Computed values

amorphous germanium-antimony-selenium-sulfur (31 at.% Ge, 30 at.% Sb, 34 at.% Se and 5 at.% S) was studied in r²SCAN+rVV10 (remark: a learned potential made the glass), where its density equals 5.13 g cm⁻³.
monoclinic C14H24N2NiO15P4 in C2/c was studied in SCAN+rVV10, where its net magnetic moment μ equals 0.03 μB per atom.
the monoclinic C13H14Cl2N2Zn (001) surface in P21/m (terminated by Cl over 2 H, from the bulk band edges) was studied in HSE06, where its surface IP equals 7.76 eV.
YInAl2N4 in I-4 (+4.5% biaxial strain in the (001) plane, other dimensions held) was studied in PBEsol, where its strain energy equals 52.44 meV per atom and its half-trace of the in-plane stress tensor (compression negative) equals 13.18 GPa.
Within r²SCAN+U, RaYb2CoO5 in Immm is found to have a density of 9.57 g cm⁻³ and an energy of formation including the spin-orbit interaction of -2.876 eV/atom.
The Mg 2p core level of α-MgPd3 in I4/mmm (reference: magnesium, in space group 194) was studied in r²SCAN, where its E_B referred to the Fermi level equals 48.69 eV, its XPS binding energy shift equals -0.81 eV, its initial-state contribution to the core-level shift equals -1.31 eV and its screening contribution to the core-level shift equals 0.50 eV.
Holes in ZrNb3O6 in R-3 was studied in r²SCAN+SOC (remark: The undoped crystal's own electrons and holes change the coefficient by 10 μV/K or more up to 10¹⁸ per cm³ at 900 K, and the second set's often at heavier doping and lower temperature too. Those values hang on the gap, and on giving electrons and holes the same relaxation time. r2SCAN usually makes a gap too narrow. HSE06 gives these bands a gap of 1.93 eV), where its 900 K Seebeck coefficient when doped to 1e+18 carriers per cubic centimeter equals 566 μV/K, its 900 K Seebeck coefficient when doped to 1e+19 carriers per cubic centimeter equals 537 μV/K, its 900 K Seebeck coefficient when doped to 1e+20 carriers per cubic centimeter equals 341 μV/K and its 900 K Seebeck coefficient when doped to 1e+21 carriers per cubic centimeter equals 146 μV/K.
Ge(NH3)2F4 in P21/c was studied in r²SCAN+rVV10, where its ΔE_f equals -1.41 eV/atom.